Calculated properties

Pd4TiZrHfAs4 (Pm) / r2SCAN / Hf 5d orbital occupancy per atom: 3.1 / band center ε_5d − EF of occupied Hf states: -3.17 eV / Zr 4d orbital occupancy per atom: 3.0 / band center ε_4d − EF of occupied Zr states: -3.02 eV / Ti 3d orbital occupancy per atom: 2.9 / band center ε_3d − EF of occupied Ti states: -2.19 eV
SnMnCu2TeSe3 (Cm) / r²SCAN+rVV10 / shortest Cu–Se bond length: 2.40 Å / shortest Mn–Se bond length: 2.53 Å / shortest Cu–Te bond length: 2.55 Å / shortest Sn–Se bond length: 2.58 Å